Computed values

DFT-r2SCAN gives Cu4TiSe4 (P-43m) a unit-cell volume (Z = 1) of 176.9 Å³ and a volume per atom of 19.66 Å³.

r2SCAN+rVV10 gives α-lithium nitridoborate a unit cell volume (12 atoms) of 110.3 Å³.

DFT-r2SCAN predicts that Pt6NiZn2 (Fmmm) has a unit cell volume of 512.9 Å³, a number of atoms in the cell of 36 and a volume per atom of 14.25 Å³.

DFT-HSE06 gives RuCo3Ni2 (P3m1) (remark: doubtful) a cell volume V of 73.76 Å³, a number of formula units Z of 1 and a volume per atom of 12.29 Å³.

HSEsol gives TaFeN4 (P21212) a cell volume V (12 atoms) of 104.5 Å³.

DFT-r2SCAN gives LaFeGeO5 (C2/c) a cell volume V (32 atoms) of 406.1 Å³.

DFT (LDA) gives TiNbGaC (P-6m2) a volume of the conventional unit cell (Z = 2) of 107.7 Å³ and a volume per atom of 13.47 Å³.

SevenNet-0 (machine-learned potential) predicts that Cs4AlVP4 (I222) has a unit-cell volume of 696.1 Å³ and a number of atoms in the cell of 20.

DFT-r2SCAN gives NbV2 (Fd-3m) a conventional cell volume (Z = 8) of 361.9 Å³.

DFT-PBEsol predicts that Pb2ZrSnO6 (P4/mmm) has a conventional cell volume of 138.6 Å³, a number of atoms in the cell of 10 and a volume per atom of 13.86 Å³.

Stillinger-Weber (force field) gives CdHgSSe (P3m1) a volume of the unit cell of 105.5 Å³ and a number of formula units Z of 1.

r2SCAN+U predicts that ScAlMoO6 (P321) has a volume of the unit cell of 285.1 Å³ and a number of formula units Z of 3.